First-principles data

Task: estimate the DFT (r2SCAN) result for BaSr6Ca2 (space group C2/m, monoclinic).
Answer: magnetic moment per atom 0.08 μ_B/atom

Task: estimate the DFT (r2SCAN) result for La2Rh3PdP4 (space group P-4m2, tetragonal).
Answer: magnetic moment per atom 0.02 μ_B/atom

Task: estimate the DFT (r2SCAN) result for ilmenite-type manganese metastannate.
Answer: magnetic moment per atom 0.00 μ_B/atom

Q: What does WC give for Heusler Co2MnTi (space group Fm-3m)?
A: The magnetic moment per atom is 1.24 μ_B/atom.

Task: estimate the DFT (r2SCAN) result for double perovskite barium indium niobate.
Answer: magnetic moment per atom 0.00 μ_B/atom

Task: estimate the DFT (r2SCAN) result for Ti2Mn2Co2AlGe (space group P-4m2, tetragonal) (lattice parameters set to Ti2Mn2Ir2AlGe values) (remark: doubtful).
Answer: magnetic moment per atom 0.97 μ_B/atom

Task: estimate the HSE06+D3 result for Cu2S (space group P63/mmc).
Answer: magnetic moment per atom 0.00 μ_B/atom

Q: What does DFT (r2SCAN) give for Sc7Ir2Te2 (space group Imm2, orthorhombic)?
A: The magnetic moment per atom is 0.00 μ_B/atom.

Task: estimate the DFT (r2SCAN) result for Y2In (space group P63/mmc, hexagonal) (remark: the magnetic order is undecided).
Answer: magnetic moment per atom 0.00 μ_B/atom

Q: What does r²SCAN-L give for Co7Ag (space group Fmm2, orthorhombic) ((001) plane strained biaxially by +3%)?
A: The magnetic moment per atom is 1.49 μ_B/atom.

Q: What does r²SCAN+rVV10 give for La2CeAlBr3 (space group P4/mmm, tetragonal)?
A: The magnetic moment per atom is 0.00 μ_B/atom.

Task: estimate the DFT (r2SCAN) result for MgZnSiTe4 (space group I-4).
Answer: magnetic moment per atom 0.00 μ_B/atom

Q: What does rev-vdW-DF2 give for α-oxygen (space group C2/m, monoclinic) (uniaxial strain ∥ [010]: +2%) (remark: doubtful: a reported test of magnetic order or of stability may not show what is said of it)?
A: The magnetic moment per atom is 1.00 μ_B/atom.

Task: estimate the r²SCAN+rVV10 result for beta-zinc oxalate.
Answer: magnetic moment per atom 0.00 μ_B/atom

Q: What does r²SCAN+rVV10 give for Cs3ScNp2Te6 (space group C2/m, monoclinic)?
A: The magnetic moment per atom is 0.67 μ_B/atom.

Task: estimate the DFT (r2SCAN) result for CuBTeS (space group Cc, monoclinic).
Answer: magnetic moment per atom 0.00 μ_B/atom

Q: What does DFT (r2SCAN) give for the MnCo5Zn2(100) surface (space group I4/mmm, tetragonal) (8.0 Å slab)?
A: The magnetic moment per atom is 1.50 μ_B/atom.

Q: What does r²SCAN+rVV10 give for CoAl2Te4 (space group P-3m1, trigonal) (remark: the magnetic order is undecided)?
A: The magnetic moment per atom is 0.14 μ_B/atom.

Q: What does DFT (r2SCAN) give for K2Cu(C2H3O2N3)2·4H2O (space group P21/c) (remark: the magnetic order is undecided)?
A: The magnetic moment per atom is 0.03 μ_B/atom.

Task: estimate the HSEsol result for ordered Cd0.75Zn0.25S (space group P-43m, cubic).
Answer: magnetic moment per atom 0.00 μ_B/atom

Task: estimate the r²SCAN+rVV10 result for FrMn5Te8 (space group C2/m, monoclinic).
Answer: magnetic moment per atom 1.43 μ_B/atom

Q: What does DFT (PBEsol) give for Pd9Ni2Au (space group P4/mmm, tetragonal) (pressure: 9 GPa)?
A: The magnetic moment per atom is 0.26 μ_B/atom.

Task: estimate the hybrid DFT (HSE06) result for Pd2Sc23Ga7O48 (space group P1, triclinic).
Answer: magnetic moment per atom 0.03 μ_B/atom

Q: What does r²SCAN+rVV10 give for CrAu2 (space group I4/mmm, tetragonal) (uniaxial strain ∥ [001]: +1.2%)?
A: The magnetic moment per atom is 0.00 μ_B/atom.